Simulation summary

1. LiCaOCl (space group P63mc): r2SCAN shifted to the HSE06 gap photon energy hν at the 1 per micron onset of direct absorption 6.06 eV, calculated blueshift of the absorption onset from the bandgap 0.33 eV, photon energy hν at the 10 per micron onset of direct absorption 6.92 eV, α at 589 nm (direct transitions only) 0.00 per μm, maximum theoretical PV efficiency for a 0.5-micrometer-thick absorber (direct absorption only) 0.0 %
2. Rb2Hg(SeO3)2 (space group R-3m): r2SCAN shifted to the HSE06 gap photon energy hν at the 1 per micron onset of direct absorption 4.21 eV, calculated blueshift of the absorption onset from the bandgap 0.52 eV, photon energy hν at the 10 per micron onset of direct absorption 4.96 eV, α at 589 nm (direct transitions only) 0.00 per μm, maximum theoretical PV efficiency for a 0.5-micrometer-thick absorber (direct absorption only) 0.0 %
3. LaCr3(BO3)4 (space group R32): r2SCAN+U shifted to the HSE06 gap photon energy hν at the 1 per micron onset of direct absorption 4.92 eV, calculated blueshift of the absorption onset from the bandgap 0.22 eV, photon energy hν at the 10 per micron onset of direct absorption 5.27 eV, α at 589 nm (direct transitions only) 0.00 per μm, maximum theoretical PV efficiency for a 0.5-micrometer-thick absorber (direct absorption only) 0.0 %
4. CaMoO4 (space group I41/amd): r2SCAN shifted to the HSE06 gap photon energy hν at the 1 per micron onset of direct absorption 5.44 eV, calculated blueshift of the absorption onset from the bandgap 0.16 eV, photon energy hν at the 10 per micron onset of direct absorption 5.85 eV, α at 589 nm (direct transitions only) 0.00 per μm, maximum theoretical PV efficiency for a 0.5-micrometer-thick absorber (direct absorption only) 0.0 %
5. inverse trirutile Cr2WO6: r2SCAN+U shifted to the HSE06 gap photon energy hν at the 1 per micron onset of direct absorption 3.41 eV, calculated blueshift of the absorption onset from the bandgap 0.57 eV, photon energy hν at the 10 per micron onset of direct absorption 3.54 eV, α at 589 nm (direct transitions only) 0.00 per μm, maximum theoretical PV efficiency for a 0.5-micrometer-thick absorber (direct absorption only) 2.1 %
6. La2O2(CO3) (space group Ama2): r2SCAN shifted to the HSE06 gap photon energy hν at the 1 per micron onset of direct absorption 5.92 eV, calculated blueshift of the absorption onset from the bandgap 0.43 eV, photon energy hν at the 10 per micron onset of direct absorption 6.56 eV, α at 589 nm (direct transitions only) 0.00 per μm, maximum theoretical PV efficiency for a 0.5-micrometer-thick absorber (direct absorption only) 0.0 %
7. Tl2TiCl2F4 (space group C2/m): r2SCAN shifted to the HSE06 gap photon energy hν at the 1 per micron onset of direct absorption 3.85 eV, calculated blueshift of the absorption onset from the bandgap 0.08 eV, photon energy hν at the 10 per micron onset of direct absorption 4.03 eV, α at 589 nm (direct transitions only) 0.00 per μm, maximum theoretical PV efficiency for a 0.5-micrometer-thick absorber (direct absorption only) 0.2 %
8. KAlAs2O7 (space group P-1): r2SCAN shifted to the HSE06 gap photon energy hν at the 1 per micron onset of direct absorption 5.97 eV, calculated blueshift of the absorption onset from the bandgap 0.52 eV, photon energy hν at the 10 per micron onset of direct absorption 6.63 eV, α at 589 nm (direct transitions only) 0.00 per μm, maximum theoretical PV efficiency for a 0.5-micrometer-thick absorber (direct absorption only) 0.0 %
9. BaHgGa2Cl8 (space group R-3): r2SCAN+rVV10 shifted to the HSE06 gap photon energy hν at the 1 per micron onset of direct absorption 3.66 eV, calculated blueshift of the absorption onset from the bandgap 0.26 eV, photon energy hν at the 10 per micron onset of direct absorption 5.71 eV, α at 589 nm (direct transitions only) 0.00 per μm, maximum theoretical PV efficiency for a 0.5-micrometer-thick absorber (direct absorption only) 0.5 %
10. Tl2ZnMnBr6 (space group I4): r2SCAN+U+rVV10 shifted to the HSE06 gap photon energy hν at the 1 per micron onset of direct absorption 3.84 eV, calculated blueshift of the absorption onset from the bandgap 0.51 eV, photon energy hν at the 10 per micron onset of direct absorption 4.19 eV, α at 589 nm (direct transitions only) 0.00 per μm, maximum theoretical PV efficiency for a 0.5-micrometer-thick absorber (direct absorption only) 0.3 %
11. MgCoAs2O7 (space group P21/c): r2SCAN+U shifted to the HSE06 gap photon energy hν at the 1 per micron onset of direct absorption 4.54 eV, calculated blueshift of the absorption onset from the bandgap 0.53 eV, photon energy hν at the 10 per micron onset of direct absorption 5.70 eV, α at 589 nm (direct transitions only) 0.00 per μm, maximum theoretical PV efficiency for a 0.5-micrometer-thick absorber (direct absorption only) 0.0 %
12. DyVO4 (space group I41/amd): r2SCAN shifted to the HSE06 gap (remark: 4f levels left out) photon energy hν at the 1 per micron onset of direct absorption 4.84 eV, calculated blueshift of the absorption onset from the bandgap 0.35 eV, photon energy hν at the 10 per micron onset of direct absorption 5.24 eV, α at 589 nm (direct transitions only) 0.00 per μm, maximum theoretical PV efficiency for a 0.5-micrometer-thick absorber (direct absorption only) 0.0 %
13. Na2Cu3Ge4O12 (space group P-1): r2SCAN shifted to the HSE06 gap photon energy hν at the 1 per micron onset of direct absorption 3.96 eV, calculated blueshift of the absorption onset from the bandgap 0.06 eV, photon energy hν at the 10 per micron onset of direct absorption 4.25 eV, α at 589 nm (direct transitions only) 0.00 per μm, maximum theoretical PV efficiency for a 0.5-micrometer-thick absorber (direct absorption only) 0.0 %
14. Rb3Ca2I2Cl5 (space group I4/mmm): r2SCAN+rVV10 shifted to the HSE06 gap photon energy hν at the 1 per micron onset of direct absorption 5.33 eV, calculated blueshift of the absorption onset from the bandgap 0.06 eV, photon energy hν at the 10 per micron onset of direct absorption 5.97 eV, α at 589 nm (direct transitions only) 0.00 per μm, maximum theoretical PV efficiency for a 0.5-micrometer-thick absorber (direct absorption only) 0.0 %
15. Ba2Fe2O5 (space group C2/c): r2SCAN+U shifted to the HSE06 gap photon energy hν at the 1 per micron onset of direct absorption 4.44 eV, calculated blueshift of the absorption onset from the bandgap 0.07 eV, photon energy hν at the 10 per micron onset of direct absorption 4.53 eV, α at 589 nm (direct transitions only) 0.00 per μm, maximum theoretical PV efficiency for a 0.5-micrometer-thick absorber (direct absorption only) 0.0 %
16. C30H28B2N2O4 (space group P-1): r2SCAN+rVV10 shifted to the HSE06 gap photon energy hν at the 1 per micron onset of direct absorption 3.38 eV, calculated blueshift of the absorption onset from the bandgap 0.02 eV, photon energy hν at the 10 per micron onset of direct absorption 3.41 eV, α at 589 nm (direct transitions only) 0.00 per μm, maximum theoretical PV efficiency for a 0.5-micrometer-thick absorber (direct absorption only) 1.8 %
17. RbSr2PuBr8 (space group P2/m): r2SCAN+rVV10 shifted to the HSE06 gap photon energy hν at the 1 per micron onset of direct absorption 5.00 eV, calculated blueshift of the absorption onset from the bandgap 1.58 eV, photon energy hν at the 10 per micron onset of direct absorption 5.94 eV, α at 589 nm (direct transitions only) 0.00 per μm, maximum theoretical PV efficiency for a 0.5-micrometer-thick absorber (direct absorption only) 0.1 %
18. NiSn(BO3)2 (space group R-3): r2SCAN+U shifted to the HSE06 gap photon energy hν at the 1 per micron onset of direct absorption 5.69 eV, calculated blueshift of the absorption onset from the bandgap 0.61 eV, photon energy hν at the 10 per micron onset of direct absorption 5.93 eV, α at 589 nm (direct transitions only) 0.00 per μm, maximum theoretical PV efficiency for a 0.5-micrometer-thick absorber (direct absorption only) 0.0 %
19. LuBi(BO3)2 (space group R-3): r2SCAN shifted to the HSE06 gap photon energy hν at the 1 per micron onset of direct absorption 5.38 eV, calculated blueshift of the absorption onset from the bandgap 0.13 eV, photon energy hν at the 10 per micron onset of direct absorption 5.50 eV, α at 589 nm (direct transitions only) 0.00 per μm, maximum theoretical PV efficiency for a 0.5-micrometer-thick absorber (direct absorption only) 0.0 %
20. C19H18O3 (space group P-1): r2SCAN+rVV10 shifted to the HSE06 gap photon energy hν at the 1 per micron onset of direct absorption 4.06 eV, calculated blueshift of the absorption onset from the bandgap 0.03 eV, photon energy hν at the 10 per micron onset of direct absorption 4.07 eV, α at 589 nm (direct transitions only) 0.00 per μm, maximum theoretical PV efficiency for a 0.5-micrometer-thick absorber (direct absorption only) 0.0 %
21. KTlAl2Cl8 (space group R-3): r2SCAN shifted to the HSE06 gap+SOC photon energy hν at the 1 per micron onset of direct absorption 5.98 eV, calculated blueshift of the absorption onset from the bandgap 0.05 eV, photon energy hν at the 10 per micron onset of direct absorption 5.98 eV, α at 589 nm (direct transitions only) 0.00 per μm, maximum theoretical PV efficiency for a 0.5-micrometer-thick absorber (direct absorption only) 0.0 %
22. NaNpO4 (space group Cmmm): r2SCAN shifted to the HSE06 gap photon energy hν at the 1 per micron onset of direct absorption 2.90 eV, calculated blueshift of the absorption onset from the bandgap 0.11 eV, photon energy hν at the 10 per micron onset of direct absorption 3.21 eV, α at 589 nm (direct transitions only) 0.00 per μm, maximum theoretical PV efficiency for a 0.5-micrometer-thick absorber (direct absorption only) 5.7 %
23. Ba4OF6 (space group P42/nmc): r2SCAN shifted to the HSE06 gap photon energy hν at the 1 per micron onset of direct absorption 5.23 eV, calculated blueshift of the absorption onset from the bandgap 0.20 eV, photon energy hν at the 10 per micron onset of direct absorption 6.43 eV, α at 589 nm (direct transitions only) 0.00 per μm, maximum theoretical PV efficiency for a 0.5-micrometer-thick absorber (direct absorption only) 0.0 %
24. C9H3Co2FO6 (space group C2/c): r2SCAN+rVV10 shifted to the HSE06 gap photon energy hν at the 1 per micron onset of direct absorption 4.33 eV, calculated blueshift of the absorption onset from the bandgap 0.07 eV, photon energy hν at the 10 per micron onset of direct absorption 5.26 eV, α at 589 nm (direct transitions only) 0.00 per μm, maximum theoretical PV efficiency for a 0.5-micrometer-thick absorber (direct absorption only) 0.0 %